First-principles data

## Ta2PdSe2S4 [C2/m], evaluated at temperature T = 600 K
r2SCAN+rVV10 results
median speed (heat carriers along the best direction): 2.8 km/s
median lifetime (heat carriers along the best direction): 13 ps

## Rb4CdNp3O12 [Im-3m]
r²SCAN results
mean electron effective mass: 2.80 m_e

## TaC (tantalum carbide) [P63/mmc], (10-11) surface plane
r²SCAN results
surface energy: 2.48 J/m2
experiment: TaC (phase not stated): mean surface energy 1.29 J/m² (1373 K)

## MgPd5Ag2 [I4/mmm]
r2SCAN+rVV10 results
formation energy: -0.26 eV/atom

## KCoRuCl6 [C2]
r2SCAN+U+rVV10 shifted to the HSE06 gap results
refractive index at 589 nm (at 10° from c): 1.87
refractive index at 589 nm (at 11° from a): 1.98
refractive index at 589 nm (along b): 2.02

## MgWN2 [P63/mmc]
MS2 results
hole mass (harmonic mean over directions): 0.380 m_e

## SmRu2P2 [I4/mmm]
r²SCAN results
states at the Fermi level per eV per atom of its element (Sm 5d): 0.52
states at the Fermi level per eV per atom of its element (Ru 4d): 0.49
states at the Fermi level per eV per atom of its element (P 3p): 0.15

## perovskite-type YRh3B [Pm-3m]
r²SCAN results
remark: the magnetic order is undecided
net magnetic moment: 0.11 μB/atom

## Y2CoZn2 [C2/m]
r²SCAN results
net magnetic moment: 0.00 μB/atom

## Pd3Ag2Zn [Cmmm]
r²SCAN results
mean Bader charge (Pd): -0.23 e
mean Bader charge (Ag): 0.09 e
mean Bader charge (Zn): 0.52 e

## LaMn7O12 [Im-3]
r²SCAN results
formation energy: -2.32 eV/atom

## Sr2Mn2O5 (100) surface [Pbam], terminated by O (out of SrO) over Mn, Sr (out of SrO) and O
r2SCAN+U results
surface energy: 1.40 J/m2

## Sc4Pt3Ag [R-3m]
r²SCAN results
interband ε2 (0.5 eV): 94
interband ε2 (0.75 eV): 40
interband ε2 (1 eV): 19
interband ε2 (1.25 eV): 10
interband ε2 (1.5 eV): 8.1
interband ε2 (2 eV): 6.4

## AuCu2GaS4 [I-42m], P substituting for S, 1 in 16
r²SCAN results
lattice constant a: 5.404 Å
lattice constant c: 10.47 Å
mean distance from the doped site to its 4 nearest neighbours: 2.292 Å
change in volume per atom: -0.009 %

## La6Co13In [I4/mcm]
r²SCAN results
shear modulus: 23.5 GPa
Young's modulus: 63.8 GPa
Poisson ratio: 0.36
density: 7.46 g/cm³
hydrostatic bulk modulus: 72.2 GPa
universal anisotropy index: 0.45

## Cs2NpO2(SO4)2 [P21/c]
HSE06 results
sizes of the largest moments within atomic spheres (Np): 0.80 μB

## Mo4CoRh [F-43m], on the lattice of Cr4CoRh
PBEsol results
Poisson's ratio (Hill average): 0.374
longitudinal speed of sound in a polycrystal: 8.244 km/s
transverse speed of sound in a polycrystal: 3.693 km/s
elastic Debye temperature: 549.0 K

## Y3Rh4Ge4 [Immm]
r²SCAN results
remark: metallic, and in good metals electrons carry most of the heat
bulk over shear modulus: 2.19
longitudinal sound speed: 5.30 km/s
transverse sound speed: 2.82 km/s
mean sound speed: 3.15 km/s
Debye temperature: 359 K
minimum lattice thermal conductivity: 0.89 W/(m K)

## ferroelectric orthorhombic hafnium oxide, Al_{Hf}-F_{O} associate
HSE06 results
binding energy (positive if they attract) (Fermi level at mid-gap): 0.59 eV
binding energy (positive if they attract) (between neutral defects): 5.22 eV

## Cd2Zn3S3Se2 [Imm2]
MACE-MPA-0+D3(BJ) (machine-learned potential) results
shear modulus (Hill average): 21.58 GPa
Young's modulus (Hill average): 58.14 GPa
Poisson's ratio (Hill average): 0.347
longitudinal speed of sound in a polycrystal: 4.349 km/s
transverse speed of sound in a polycrystal: 2.104 km/s
elastic Debye temperature: 247.6 K

## Pb6Se5 [C2/m]
HSE06 with spin–orbit coupling results
undoped Seebeck coefficient with scattering by density of states (300 K): 13 μV/K
undoped Seebeck coefficient with scattering by density of states (600 K): 18 μV/K
undoped Seebeck coefficient with scattering by density of states (900 K): 20 μV/K

## La2B8O15 [P2/c]
r²SCAN results
highest phonon frequency: 1345 cm-1
highest longitudinal phonon frequency at gamma: 1344 cm-1
mean phonon frequency: 632 cm-1
Debye temperature of the mean phonon frequency: 1213 K
widest phonon gap: 0 cm-1
zero point energy: 117.6 meV/atom

## Au2ScRuO6 [P1]
r²SCAN results
volume: 13.2 Å³/atom

## C28H30O2S2 [P-1]
vdW-DF2 results
hole mass (harmonic mean over directions): 2.316 m_e